orthorhombic NiVGe (#62) by PBEsol+DMFT -> coefficient of the T-linear term in the electronic heat capacity 8.952 mJ/(mol K²)
monoclinic FeBaN₃(010) surface (#12), 4.4 Å film by PBEsol+DMFT -> coefficient of the T-linear term in the electronic heat capacity 27.250 mJ/(mol K²)
trigonal Nb₃Cl₈ (#164) by r2SCAN+rVV10 -> heat capacity at constant volume (50 K) 50 J/(mol K), heat capacity at constant volume (100 K) 134 J/(mol K), heat capacity at constant volume (200 K) 220 J/(mol K), heat capacity at constant volume (298 K) 248 J/(mol K), heat capacity at constant volume (600 K) 267 J/(mol K), heat capacity at constant volume (1000 K) 272 J/(mol K)
tetragonal Ga₂AuRh₄Mn (#123) by DFT-r2SCAN -> energy above the convex hull 102 meV per atom, energy of cohesion 4.71 eV/atom, density of states at the Fermi level 0.59 per eV per atom, γ_bare 11.20 mJ/(mol K²), ρ 11.7 g/cm^3, spin-orbit-corrected formation energy per atom -0.450 eV/atom
tetragonal Al₂AgPd₉ (#123) by DFT-r2SCAN -> energy above the convex hull 47 meV per atom, energy of cohesion 4.33 eV/atom, density of states at the Fermi level 0.80 per eV per atom, γ_bare 22.7 mJ/(mol K²), ρ 10.45 g/cm^3
tetragonal Ru₅V₂ZrB₂ (#127) by DFT-r2SCAN -> energy above the convex hull 228 meV per atom, energy of cohesion 6.23 eV/atom, density of states at the Fermi level 0.25 per eV per atom, γ_bare 5.9 mJ/(mol K²), ρ 9.24 g/cm^3
gallium-germanium-tellurium glass (6 at.% Ga, 37 at.% Ge and 57 at.% Te) by r2SCAN+rVV10 (remark: a learned potential made the glass) -> vibrational entropy at room temperature 5.51 k_B per atom, ZPVE 20.8 meV per atom
Cu5Zn3 (Cmmm) by DFT-r2SCAN -> energy above the convex hull 5 meV per atom, energy of cohesion 3.07 eV/atom, density of states at the Fermi level 0.27 per eV per atom, γ_bare 5.04 mJ/(mol K²), ρ 8.75 g/cm^3
tetragonal ZrHf₇O₁₆ (#119) by DFT-r2SCAN -> entropy of lattice vibrations at 50 K 43 J/(mol K), entropy of lattice vibrations at 100 K 139 J/(mol K), entropy of lattice vibrations at 200 K 331 J/(mol K), entropy of lattice vibrations at 298 K 494 J/(mol K), entropy of lattice vibrations at 600 K 852 J/(mol K), entropy of lattice vibrations at 1000 K 1142 J/(mol K)
tetragonal VTaGe(100) surface (#129), 3.6 Å film by PBEsol+DMFT -> coefficient of the T-linear term in the electronic heat capacity 8.307 mJ/(mol K²)
trigonal Nb₃ScC₂P₂ (#156) by PBEsol+DMFT -> coefficient of the T-linear term in the electronic heat capacity 4.824 mJ/(mol K²)
Sn2Te3 (Pnma) by r2SCAN+rVV10 -> energy above the convex hull 42 meV per atom, energy of cohesion 3.08 eV/atom, density of states at the Fermi level 0.10 per eV per atom, γ_bare 1.20 mJ/(mol K²), ρ 6.15 g/cm^3, spin-orbit-corrected formation energy per atom -0.187 eV/atom
monoclinic Cr₂Zn₂O₇ (#15) by r2SCAN+U -> heat capacity at constant volume (50 K) 42 J/(mol K), heat capacity at constant volume (100 K) 98 J/(mol K), heat capacity at constant volume (200 K) 170 J/(mol K), heat capacity at constant volume (298 K) 209 J/(mol K), heat capacity at constant volume (600 K) 252 J/(mol K), heat capacity at constant volume (1000 K) 266 J/(mol K)
cubic AlZnNiCo (#216) by DFT-r2SCAN -> energy above the convex hull 29 meV per atom, energy of cohesion 3.98 eV/atom, density of states at the Fermi level 0.26 per eV per atom, γ_bare 2.48 mJ/(mol K²), ρ 7.47 g/cm^3
orthorhombic ZnPt₃ (#65) by DFT-r2SCAN -> energy above the convex hull 0.0 meV per atom, energy of cohesion 4.99 eV/atom, density of states at the Fermi level 0.71 per eV per atom, γ_bare 6.68 mJ/(mol K²), ρ 18.25 g/cm^3, spin-orbit-corrected formation energy per atom -0.344 eV/atom
Co₆Hf₂B, (111) thin film, about 9 Å thick (on the ordered crystal's own axes), with Ir for the outermost Co by PBEsol+DMFT -> coefficient of the T-linear term in the electronic heat capacity 22.797 mJ/(mol K²)
Zr4NiPd (P4/mcc) by DFT-r2SCAN -> energy above the convex hull 5 meV per atom, energy of cohesion 5.64 eV/atom, density of states at the Fermi level 1.00 per eV per atom, γ_bare 14.22 mJ/(mol K²), ρ 7.62 g/cm^3
VAlGe (P3212) by DFT-r2SCAN -> energy above the convex hull 68 meV per atom, energy of cohesion 4.28 eV/atom, density of states at the Fermi level 0.41 per eV per atom, γ_bare 2.94 mJ/(mol K²), ρ 5.72 g/cm^3
Nb2B3 (Cmcm) by DFT-r2SCAN -> heat capacity per unit mass at room temperature 0.400 J g⁻¹ K⁻¹, electronic heat capacity 1.0 J/(mol K)
amorphous Al63Si37 oxynitride with 50% N by r2SCAN+rVV10 (remark: a learned potential made the glass) -> vibrational entropy at room temperature 1.43 k_B per atom, ZPVE 99.4 meV per atom
cubic RuNb₃ (#225) by DFT-r2SCAN -> energy above the convex hull 14 meV per atom, energy of cohesion 6.63 eV/atom, density of states at the Fermi level 0.57 per eV per atom, γ_bare 5.36 mJ/(mol K²), ρ 9.48 g/cm^3
tetragonal Zn₁₂Cu₃Mn (#123) by DFT-r2SCAN -> energy above the convex hull 32 meV per atom, energy of cohesion 2.10 eV/atom, density of states at the Fermi level 0.26 per eV per atom, γ_bare 9.9 mJ/(mol K²), ρ 8.04 g/cm^3
cubic Zn₃Ag₆Cu₂Si₂ (#217) by first-order quasi-harmonic phonons in HSE06 (with r2SCAN's k-mesh correction) -> orientationally averaged CLTE at room temperature calculated with HSE06 21.7 ppm/K, HSE06 Grüneisen parameter γ at room temperature 2.34, HSE06 thermal pressure coefficient at room temperature 5.99 MPa/K, Reuss bound on the bulk modulus at room temperature calculated with the HSE06 hybrid functional 85.1 GPa, specific heat at constant pressure at room temperature calculated with HSE06 326 J/(mol K), HSE06 equilibrium volume at room temperature with phonon contributions 15.85 Å^3/atom
orthorhombic Cr₄N (#65), at 2.5 GPa by PBEsol+DMFT -> coefficient of the T-linear term in the electronic heat capacity 20.225 mJ/(mol K²)
tetragonal SnIr₄Y₂Ge₃ (#115) by DFT-r2SCAN -> energy above the convex hull 80 meV per atom, energy of cohesion 5.93 eV/atom, density of states at the Fermi level 0.45 per eV per atom, γ_bare 10.5 mJ/(mol K²), ρ 11.55 g/cm^3, spin-orbit-corrected formation energy per atom -0.751 eV/atom
hexagonal Ti₄GeC₂Bi (#187) by DFT-r2SCAN -> energy above the convex hull 85 meV per atom, energy of cohesion 5.73 eV/atom, density of states at the Fermi level 0.55 per eV per atom, γ_bare 10.40 mJ/(mol K²), ρ 7.06 g/cm^3, spin-orbit-corrected formation energy per atom -0.707 eV/atom
FeCo2Rh (I-4m2) by PBEsol+DMFT -> coefficient of the T-linear term in the electronic heat capacity 54.64 mJ/(mol K²)
monoclinic GaPdMg₃ (#6) by DFT-r2SCAN -> energy above the convex hull 84 meV per atom, energy of cohesion 2.75 eV/atom, density of states at the Fermi level 0.28 per eV per atom, γ_bare 3.30 mJ/(mol K²), ρ 4.48 g/cm^3
tetragonal IrRhBaP₂ (#119) by DFT-r2SCAN -> energy above the convex hull 5 meV per atom, energy of cohesion 5.32 eV/atom, density of states at the Fermi level 0.49 per eV per atom, γ_bare 5.80 mJ/(mol K²), ρ 8.25 g/cm^3, spin-orbit-corrected formation energy per atom -1.041 eV/atom
amorphous Sb34Ge18Se25Te23 by r2SCAN+rVV10 (remark: a learned potential made the glass) -> vibrational entropy at room temperature 5.52 k_B per atom, ZPVE 20.9 meV per atom
orthorhombic TaHfCe₂N₅ (#36) by DFT-r2SCAN -> energy above the convex hull 37 meV per atom, energy of cohesion 6.82 eV/atom, density of states at the Fermi level 0.27 per eV per atom, γ_bare 5.76 mJ/(mol K²), ρ 9.47 g/cm^3, spin-orbit-corrected formation energy per atom -1.679 eV/atom
orthorhombic Pt₃Ni₃Zr₂ (#47) by DFT-r2SCAN -> energy above the convex hull 25 meV per atom, energy of cohesion 6.08 eV/atom, density of states at the Fermi level 0.24 per eV per atom, γ_bare 4.56 mJ/(mol K²), ρ 13.35 g/cm^3, spin-orbit-corrected formation energy per atom -0.776 eV/atom